As<sub>2</sub>MnO<sub>6</sub> (P-31m, No. 162), at a temperature of 300 K by r2SCAN+U → median group velocity of heat-carrying phonons along the direction of highest thermal conductivity 2.9 km s⁻¹, median lifetime of heat-carrying phonons along the direction of highest thermal conductivity 9.7 ps
Se<sub>6</sub>SnTe<sub>2</sub> (C2/m, No. 12) by r2SCAN+rVV10 and r2SCAN → frequency of the most intense IR-active phonon 75 cm⁻¹, IR intensity of the most intense mode 2357 km/mol, total IR intensity 4979 km/mol, highest polar LO phonon frequency 242 cm⁻¹